Nb₂Si₂C₃ in No. 139 by SevenNet-0 (machine-learned potential) → minimum optical phonon frequency ω_min at the Γ point (imaginary modes negative) -405.0 cm⁻¹
tetragonal CsO2 in I4/mmm, +3% biaxial strain in the (110) plane by DFT (r2SCAN) → average DOS within approximately ±0.2 eV of the Fermi level 2.274 states/eV per atom, Fermi-surface average of vF 0.818 10⁵ m/s, intraband plasma frequency ωp (isotropic average) 1.643 eV, direction-averaged resistivity scaling figure of merit (ρ0λ) 14.90 10⁻¹⁶ Ω m², E_strain 7.330 meV atom⁻¹, mean in-plane stress σ∥ (positive = tensile) 1.394 GPa